Computed values

Q: What does DSH give for MgAl2O4 spinel (space group Fd-3m) (-1.5% uniaxial strain along [111])?
A: The theoretical bandgap is 9.0 eV.

Q: What does r²SCAN+rVV10 give for C16H11ClN2O4 (space group P-1)?
A: The effective mass of holes at 8° to the b-axis is 4.0 mₑ and the m_h* at 10° from [101] is 16 mₑ.

Q: What does LDA give for BiIn₂LaTe₄ (space group P2/m) (biaxial ε_∥ = +3.6%, (001) plane)?
A: The strain energy is 11.30 meV/atom and the mean biaxial stress (tension positive) is 1.490 GPa.

Q: What does r2SCAN give for Pt₃CaB (space group P-6m2)?
A: The reflectance at 450 nm is 62 %, the reflectance at 550 nm is 62 %, the reflectance at 633 nm is 61 % and the reflectance at 650 nm is 60 %.

Task: estimate the r²SCAN+D3(BJ) result for a sheet of Cu2Sb2S5 (space group C2/m) (2 layers).
Answer: energy of cleavage 0.4 J/m^2

Task: estimate the r2SCAN result for the NiSeS(101) surface (space group Imma) (without spin polarization).
Answer: surface energy γ 0.5 J/m^2

Task: estimate the r²SCAN with HSE06 band edges result for O-site S (SO) in beta-PtO₂ (in equilibrium with the host's decomposition products).
Answer: E_form at the VBM (q = +2) 4.12 eV, E_form at the VBM (q = +1) 3.78 eV and E_form at the VBM (q = 0) 3.67 eV

Q: What does r²SCAN+rVV10 give for BaAsN (space group C2/m)?
A: The σ_abs/V for a small spherical nanoparticle in water at λ = 400–700 nm is 18 μm²/μm³ and the σ_abs/V for a small spherical nanoparticle in water at λ = 700–1350 nm is 16 μm²/μm³.

Q: What does r²SCAN+rVV10 give for CdHg₂Te₂S (space group Cmc2₁)?
A: The stiffness coefficient c11 is 68.0 GPa, the stiffness coefficient c12 is 41.6 GPa, the stiffness coefficient c13 is 33.5 GPa, the stiffness coefficient c22 is 65.4 GPa, the stiffness coefficient c23 is 33.9 GPa and the stiffness coefficient c33 is 82.3 GPa.

Q: What does r2SCAN give for Na₂KPOS₃ (space group Cm)?
A: The m* of holes at 5° from the normal to (100) is 0.81 mₑ, the m*_h,b is 1.4 mₑ and the hole band mass in a direction inclined at 5° to [001] is 7.0 mₑ.

Q: What does HSE06 + SOC give for GaSb/InP0.5625Sb0.4375 on GaSb(001)?
A: The conduction band lineup (InP₀.₅₆₂₅Sb₀.₄₃₇₅ measured from GaSb) is -0.413 eV, the valence band lineup (GaSb measured from InP₀.₅₆₂₅Sb₀.₄₃₇₅) is 0.337 eV, the theoretical bandgap of GaSb is 0.589 eV and the theoretical bandgap of InP₀.₅₆₂₅Sb₀.₄₃₇₅ is 0.513 eV.

Q: What does r2SCAN give for SnFe₈ (space group I4/mmm)?
A: The σ_abs/V for a small spherical nanoparticle in water at λ = 400–700 nm is 17 μm²/μm³ and the σ_abs/V for a small spherical nanoparticle in water at λ = 700–1350 nm is 5.5 μm²/μm³.